Simulation summary

At the HSE06 hybrid DFT level, Bi2Mg8Te5 [P3m1] shows a theoretical bandgap of 0.9 eV.

According to r2SCAN+rVV10, LaCu2Sb2O4Te2 [I4/mmm, #139] has an orbital-resolved DOS at E_F for Te 5s (eV⁻¹ per Te atom) of 0.016 and an orbital-resolved DOS at E_F for Te 5p (eV⁻¹ per Te atom) of 0.55.

At the r2SCAN meta-GGA level, yttrium indium oxide (YInO3) [P6_3cm, #185] (T/K = 300) shows a wavenumber below which vibrational modes carry 50% of the heat current of 59 1/cm and a wavenumber below which vibrational modes carry 90% of the heat current of 134 1/cm.

According to HISS+SOC, LiCaRuGa3 [R3m, #160] (biaxially strained by -1.5% in the (0001) plane) has a volume per atom of 17 Å3/atom.

According to HSE06 hybrid DFT, La2CuTiO6 [P2/c, #13] has a maximum on-site magnetic moment of 0.66 μB, a net magnetization of 0.00 T and an E(lowest non-FM order) − E(FM) of -178 meV per magnetic atom.

According to vdW-DF3-opt2, La6CoTe2 [P31m] has a DOS near E_F (about ±0.4 eV) of 0.984 states/eV per atom.

According to r2SCAN+rVV10, HgGe2I4 [R-3m, #166] has a n(Hg 5d) per atom summed over filled states of 10, a barycentre of the filled part of the Hg 5d band referenced to the valence band edge E_v of -4.63 eV, a n(Ge 4s) per atom summed over filled states of 2.0, a barycentre of the filled part of the Ge 4s band referenced to the valence band edge E_v of -6.71 eV, a n(Ge 4p) per atom summed over filled states of 1.9 and a n(I 5p) per atom summed over filled states of 5.1.

According to r2SCAN meta-GGA, Hf5Zr2N2 [C2/m, #12] has an imaginary part of the interband dielectric function at 3 eV of 12 and an imaginary part of the interband dielectric function at 5 eV of 7.2.